Computed values

1. Ag6SbBi in P-6m2, no. 187: PET-MAD-S 1.6 (machine-learned potential) volume of the conventional unit cell (8 atoms) 174.8 Å³, volume per atom 21.85 Å³
2. GaSb3As4 in R3m, no. 160: GGA-PBE unit cell volume (hexagonal axes, 24 atoms) 846.4 Å³
3. V5Ir in Cmmm, no. 65: SevenNet-l3i5 (machine-learned potential) unit cell volume (12 atoms) 166.0 Å³
4. Cr3WCu4Al4 in I4mm, no. 107: r²SCAN unit cell volume (Z = 2) 306.8 Å³
5. CaCd2As2 in P-3m1, no. 164: r²SCAN volume of the unit cell 121.2 Å³, number of formula units Z 1, volume per atom 24.23 Å³
6. V8Au2AlSiB4 in Imm2, no. 44: MACE-MPA-0 (machine-learned potential) unit cell volume (Z = 2) 406.0 Å³
7. CsCl-type NiMn: LDA volume of the conventional unit cell (2 atoms) 22.62 Å³, volume per atom 11.31 Å³
8. CsKI2O6 in Pm, no. 6: r²SCAN cell volume 190.7 Å³, number of formula units Z 1, volume per atom 19.07 Å³
9. omega-Ti: GGA-PBEsol cell volume V 49.43 Å³, number of atoms in the cell 3
10. AlGaAs2 in Cm, no. 8: GGA-PBEsol volume of the conventional unit cell 182.1 Å³, number of formula units Z 2, volume per atom 22.76 Å³
11. Ga2AlP3 in P3m1: GGA-PBE cell volume V 125.1 Å³, number of atoms in the cell 6
12. Ti4HfSiN2 in P-6m2, no. 187: vdW-DF3-opt2 unit cell volume (8 atoms) 107.1 Å³
13. Zn5S3Se2 in Cm: PBE0 unit cell volume 422.4 Å³, number of formula units Z 2
14. rock-salt TiN in Fm-3m, no. 225: HSEsol unit cell volume (8 atoms) 73.04 Å³
15. C16H10O4S10 in P-1, no. 2: r2SCAN+D3(BJ)-ATM unit cell volume (80 atoms) 1074 Å³
16. AlB2-type TiB2 in P6/mmm: GGA-PBEsol unit cell volume 25.13 Å³, number of atoms in the cell 3
17. RhCo2Ni2 in Immm, no. 71: MACE-MPA-0 (machine-learned potential) conventional cell volume (10 atoms) 117.9 Å³
18. Tl3Er2YS6 in C2/m, no. 12: r2SCAN+rVV10 volume of the unit cell (24 atoms) 608.4 Å³
19. Cu6SbSn in P4/mmm, no. 123: SevenNet-l3i5 (machine-learned potential) unit cell volume (8 atoms) 116.9 Å³
20. InGePN4 in I-4, no. 82: r²SCAN unit cell volume (Z = 2) 174.0 Å³
21. YScCS in P63mc, no. 186: mBEEF unit cell volume 138.9 Å³, number of formula units Z 2, volume per atom 17.36 Å³
22. Ag2Se in Cmcm, no. 63: GGA-PBEsol cell volume V (12 atoms) 259.7 Å³
23. La3MnGaS7 in P63, no. 173: r²SCAN unit cell volume (24 atoms) 553.7 Å³
24. PtPdGeSi in P21/m, no. 11: PET-MAD-S 1.6 (machine-learned potential) unit-cell volume 125.4 Å³, number of formula units Z 2